Calculations on Ba2PbTeO6 [R-3] with r²SCAN+rVV10 yield a volume of 16.0 Å³ per atom.